Computed values

isotropic Eliashberg theory in PBEsol predicts that Nb3Zr (space group #225) has a superconducting temperature by isotropic Eliashberg theory of 23.2 K. Experiment gives Nb0.75Zr0.25 (alloy, Im-3m) a superconducting temperature of 10.67 K.

rSCAN predicts that Si on the C site (Si_C) in Ti2CGe MAX phase (space group #194) (dopant: Si, 25%) has a density of states within about 0.4 eV of the Fermi level of 0.512 states/eV per atom.

RPBE predicts that Li8SeO3 (space group Pm-3m) has a mean electron effective mass of 0.56 m_e.

r2SCAN+rVV10, averaged at 300 K gives GeP2 (space group Pmc21) a mean hole mass of 0.81 mₑ.

r²SCAN gives Ru4TcNb4Y (space group #166) a density of 9.68 g/cm³, an energy above competing phases of 60 meV/atom, a cohesive energy of 6.41 eV/atom and a states at Fermi level of 0.71 per eV per atom.

GGA-PBE gives NaB2F7 (space group #5) a shear modulus of 3 GPa and a Young's modulus of 8 GPa.

GGA-PBEsol gives AuNa (space group #194) (wavelength: 633, thickness: 10) a least plasma energy over polarisations of 4.31 eV, a ratio of the second-greatest to the greatest of the three principal plasma energies of 1, a reflectance at 633 nm of 67 %, a plasmonic quality −ε1/ε2 at 633 nm of 1.85, a lightness L* of 85 and a redness a* of -3.

PET-OMAD-S (machine-learned potential) gives NbTiC2 (space group #141) a shear modulus (Hill average) of 155.2 GPa, a Young's modulus (Hill average) of 387.1 GPa, an elastic constant C11 of 548.5 GPa, an elastic constant C12 of 109.0 GPa, an elastic constant C13 of 111.3 GPa and an elastic constant C33 of 534.1 GPa.

r2SCAN+rVV10 gives PdCl2 (space group #15) a formation energy of -0.68 eV/atom. Experimentally, PdCl2 (phase not stated) has a formation enthalpy of -41 kcal/mol (298 K).

GGA-PBE gives beta′-AgMg (+2.4% (110) biaxial strain) (remark: doubtful) an energy relative to the unstrained cell of 7.803 meV/atom.

r²SCAN gives Fe2CaO4 (space group #160) a largest atomic moment of 3.82 μB, a magnetisation of 0.69 T and a lead of parallel spins over the best other order of -145 meV per magnetic atom. Experimentally, Fe2CaO4 (Pnma) has an ordered moment of 4 μB (for Fe, 4.2 K).

GGA-PBEsol gives InBN2 (space group P-4m2) (remark: doubtful) a mean electronic relative permittivity of 8.268 and a long-wavelength refractive index (mean over directions) of 2.875.

r2SCAN+U gives KNa2MnF6 (space group P-1) (remark: the magnetic order is undecided) a net magnetic moment of 0.40 μB/atom.

GGA-PBEsol predicts that cubic BaF2 (-3% (111) biaxial strain) has a calculated smallest direct gap of 6.951 eV. When unstrained BaF2 (fluorite, Fm-3m) is measured, the smallest direct gap is 11.0 eV (single crystal, Γ15-Γ1 interband transition, above exciton peak, reflection spectra).

HSE predicts that NaKB2O4 (space group #5) has a calculated least direct gap of 6.04 eV.

PBE+D3 gives 2H-SnS2 (space group P-3m1) (at 1.5 GPa) a volume of 22.1 Å³/atom.

r2SCAN+rVV10 predicts that AlHgS2 (space group #12) has a lowest optical vibration at Γ of 41 cm⁻¹ and a highest vibration at Γ, with the longitudinal shift of 512 cm⁻¹.

HSE gives Tl2SeO3 (space group C2) a calculated band gap of 3.95 eV.

r²SCAN predicts that AlBa4Si3 (space group #38) has a volume of 33.3 Å³/atom.

MS2 predicts that V2OTeI2 (space group #99) has a calculated band gap of 0.00 eV.

r²SCAN gives PuHg2F8 (space group #5) a density of 8.00 g/cm³ and a cohesive energy of 3.64 eV/atom.

r2SCAN with spin-orbit coupling, self-consistent predicts that IrCo2VH (space group #131) has a self-consistent anisotropy constant K in r2SCAN of 1.43 MJ/m³ and a self-consistent anisotropy energy per magnetic atom in r2SCAN of 0.150 meV.

an optimally tuned hybrid with spin-orbit coupling gives Rb2Sn2O3 (space group R-3m) a calculated band gap of 2.50 eV.

r²SCAN predicts that WLuN3 (space group #33) has a volume of 11.7 Å³/atom.